Calculated properties

HI$_{3}$O$_{8}$ (space group P2$_{1}$/c) by r²SCAN+rVV10 => second-order elastic constant C$_{11}$ 65.6 GPa, second-order elastic constant C$_{12}$ 15.1 GPa, second-order elastic constant C$_{13}$ 21.9 GPa, second-order elastic constant C$_{22}$ 57.6 GPa, second-order elastic constant C$_{23}$ 12.4 GPa, second-order elastic constant C$_{33}$ 88.6 GPa
Gd(OH)Se (space group P21/m) by r²SCAN => second-order elastic constant C$_{44}$ 27.1 GPa, second-order elastic constant C$_{55}$ 27.7 GPa, second-order elastic constant C$_{66}$ 21.8 GPa, second-order elastic constant C$_{15}$ 2.1 GPa, second-order elastic constant C$_{25}$ 4.3 GPa, second-order elastic constant C$_{35}$ -0.5 GPa
Cu(C$_{4}$H$_{4}$N$_{2}$)(SCN) (space group P2$_{1}$) by r²SCAN+rVV10 and r²SCAN => second-order elastic constant C$_{44}$ 10.3 GPa, second-order elastic constant C$_{55}$ 7.5 GPa, second-order elastic constant C$_{66}$ 5.5 GPa, second-order elastic constant C$_{15}$ -1.5 GPa, second-order elastic constant C$_{25}$ 0.8 GPa, second-order elastic constant C$_{35}$ -8.1 GPa
AlSiCN (space group P3m1) by r²SCAN => second-order elastic constant C$_{11}$ 469 GPa, second-order elastic constant C$_{12}$ 119 GPa, second-order elastic constant C$_{13}$ 80.3 GPa, second-order elastic constant C$_{33}$ 457 GPa, second-order elastic constant C$_{44}$ 127 GPa, second-order elastic constant C$_{14}$ -7.1 GPa
C14H18F6N2O2 (space group P-1) by r²SCAN+rVV10 => second-order elastic constant C$_{24}$ -2.4 GPa, second-order elastic constant C$_{25}$ -2.5 GPa, second-order elastic constant C$_{26}$ 1.4 GPa, second-order elastic constant C$_{34}$ -3.0 GPa, second-order elastic constant C$_{35}$ -5.0 GPa, second-order elastic constant C$_{36}$ 4.3 GPa
Nb$_{10}$C$_{7}$ (space group C2/m) by r²SCAN => second-order elastic constant C$_{44}$ 141 GPa, second-order elastic constant C$_{55}$ 150 GPa, second-order elastic constant C$_{66}$ 146 GPa, second-order elastic constant C$_{15}$ -10.1 GPa, second-order elastic constant C$_{25}$ 36.3 GPa, second-order elastic constant C$_{35}$ 16.4 GPa
CuCr$_{2}$P$_{4}$O$_{14}$ (space group P2$_{1}$/c) by r²SCAN+U => second-order elastic constant C$_{46}$ 13.3 GPa
GaLaBa (space group P4/nmm) by r²SCAN => second-order elastic constant C$_{11}$ 45.8 GPa, second-order elastic constant C$_{12}$ 3.1 GPa, second-order elastic constant C$_{13}$ 21.3 GPa, second-order elastic constant C$_{33}$ 52.2 GPa, second-order elastic constant C$_{44}$ 11.0 GPa, second-order elastic constant C$_{66}$ 14.8 GPa